Computed values

When ZrVS2Se2 in P-6m2 is calculated with PBEsol+DMFT, the largest local d moment surviving at long times in the paramagnet is 0.743 μB, the highest instantaneous on-site magnetic moment of the d electrons is 1.898 μB and the quasi-particle mass in units of the bare band mass is 1.754. When Cu4OF5 in Pmn21 is calculated with r²SCAN, the crystallographic density D<sub>x</sub> is 5.25 g/cm³. We ran HSE06 on a vacancy–aluminum defect pair (V<sub>Zn</sub>–Al<sub>Ga</sub>) in InGaZnO<sub>4</sub> in #10 (ordered arrangement of the alloy atoms) (remark: Al_Ga–v_Zn can rearrange into a lower defect) and found that its net spin moment at charge -2 is 0 μB. We ran r²SCAN on La<sub>2</sub>Mg<sub>3</sub>Ag in #25 and found that its E<sub>form</sub> is -0.1 eV per atom.